DFT results

| formula | symmetry | system | functional | remark | result |
|---|---|---|---|---|---|
| cubic Nb6MoPt intermetallic | Pm-3, #200 | - | DFT (r2SCAN) | - | unscreened plasma energy of free electrons 4.20 eV; lowest plasmon 15.28 eV; plasmonic quality −ε1/ε2 at 633 nm 0.34; sunlight absorbed by an opaque piece 32 %; daylight through a 10 nm film 14 %; mean interband ε2 from 800 to 2500 nm 69 |
| triclinic gallium aluminum oxide (Ga7AlO12) | P-1, #2 | Cr-on-Ga substitution (CrGa), site 2i at 0.09 0.09 0.7 | r2SCAN with HSE06 band edges | - | emission width at 300 K (electron capture at charge +2) 0.72 eV |
| NaLaMgWO6 | C2/m | - | DFT (r2SCAN) | - | nearest neighbours (W–O) 1.81 Å; nearest neighbours (Mg–O) 2.04 Å; nearest neighbours (La–O) 2.47 Å; nearest neighbours (Na–O) 2.51 Å |
| hexagonal Sc6MnIn2 intermetallic | P-62m, #189 | - | DFT (r2SCAN) | - | field gradient Vzz (Mn) 4.84 ×10²¹ V/m²; field gradient's asymmetry (Mn) 0.00; quadrupole coupling size (Mn) 38.6 MHz; highest NQR line (Mn) 11.6 MHz; field gradient Vzz (In) 18.9 ×10²¹ V/m²; field gradient's asymmetry (In) 0.00 |
| orthorhombic BaPd5Bi2 intermetallic | Immm, #71 | - | DFT (r2SCAN) | - | interband ε2 (0.5 eV) 64; interband ε2 (0.75 eV) 37; interband ε2 (1 eV) 27; interband ε2 (1.25 eV) 23; interband ε2 (1.5 eV) 21; interband ε2 (2 eV) 15 |
| orthorhombic lithium barium strontium phosphide (Li2BaSrP2) | Imm2, #44 | - | PET-OMAD-S (machine-learned potential) | - | shear modulus (Hill average) 30.53 GPa; Young's modulus (Hill average) 73.38 GPa; highest zone-centre vibration of the computed cell 412.5 cm⁻¹; energy of mixing from LiBaP and LiSrP in the P63/mmc structure 10.05 meV/atom; Poisson's ratio (Hill average) 0.202; longitudinal speed of sound in a polycrystal 4.775 km/s |
| orthorhombic CaAgAuAl2 intermetallic | Imm2, #44 | - | DFT (r2SCAN) | - | plasma frequency 6.21 eV; rms Fermi velocity 8.22 ×10⁵ m/s; resistivity times mean free path 11.0 ×10⁻¹⁶ Ω m²; lowest plasma frequency 5.46 eV; highest plasma frequency 6.78 eV; resistivity times mean free path along best axis 9.47 ×10⁻¹⁶ Ω m² |
| tetragonal Ba2Zn4InAl3 intermetallic | P-4m2, #115 | - | DFT (r2SCAN) | - | elastic constant (C11) 99.5 GPa; elastic constant (C12) 14.3 GPa; elastic constant (C13) 37.5 GPa; elastic constant (C33) 83.8 GPa; elastic constant (C44) 37.2 GPa; elastic constant (C66) 27.6 GPa |
| tetragonal cesium rubidium magnesium bromide (Cs2RbMg2Br7) | I4/mmm, #139 | - | DFT (r2SCAN) | - | r2SCAN gap without the coupling 4.10 eV |
| wesselsite (SrCuSi4O10) | - | - | DFT (r2SCAN) | - | site moments (Cu) 0.71 μB |
| cubic rubidium tantalum manganese fluoride (Rb2TaMnF6) | Fm-3m, #225 | - | DFT-PBEsol | doubtful: the cell is unstable against strain in DFT | elastic constant C11 109.1 GPa; elastic constant C12 47.90 GPa; elastic constant C44 -227.1 GPa |
| Ti2N (110) (P42/mnm) on a Pd5B2 (100) (C2/c) substrate | - | - | r2SCAN+rVV10 | - | work of separation 4.74 J/m²; shortest distance across 2.49 Å; contact potential -0.739 eV |